With r2SCAN, we obtain for MgNi4Al8 (space group I4/mmm) a degree of current spin polarization (negative when minority-spin dominated) of 0.00 %, a ħω_p (minimum over directions) of 4.08 eV, a largest principal value of the plasma frequency tensor of 4.80 eV, a resistivity scaling figure of merit ρ0 × λ of 14.7 10⁻¹⁶ Ω m², a ρλ along the best axis of 13.9 10⁻¹⁶ Ω m² and a resistivity × electron MFP, worst axis of 16.6 10⁻¹⁶ Ω m².
With r2SCAN, we obtain for Pb4Sb3 (space group R-3m) a degree of current spin polarization (negative when minority-spin dominated) of 0.00 %, a ħω_p (minimum over directions) of 3.35 eV, a largest principal value of the plasma frequency tensor of 5.09 eV, a resistivity scaling figure of merit ρ0 × λ of 20.5 10⁻¹⁶ Ω m², a ρλ along the best axis of 17.4 10⁻¹⁶ Ω m² and a resistivity × electron MFP, worst axis of 31.8 10⁻¹⁶ Ω m².
Calculations on hexagonal Laves phase Al₂Hf with r2SCAN yield a degree of current spin polarization (negative when minority-spin dominated) of 0.00 %, a ħω_p (minimum over directions) of 2.06 eV, a largest principal value of the plasma frequency tensor of 2.29 eV, a resistivity scaling figure of merit ρ0 × λ of 40.8 10⁻¹⁶ Ω m², a ρλ along the best axis of 40.6 10⁻¹⁶ Ω m² and a resistivity × electron MFP, worst axis of 41.0 10⁻¹⁶ Ω m².
With r2SCAN, we obtain for TlHgCa₂ (space group Fm-3m, #225) a degree of current spin polarization (negative when minority-spin dominated) of 0.00 %, a ħω_p (minimum over directions) of 6.20 eV, a largest principal value of the plasma frequency tensor of 6.20 eV, a resistivity scaling figure of merit ρ0 × λ of 12.0 10⁻¹⁶ Ω m², a ρλ along the best axis of 12.0 10⁻¹⁶ Ω m² and a resistivity × electron MFP, worst axis of 12.0 10⁻¹⁶ Ω m².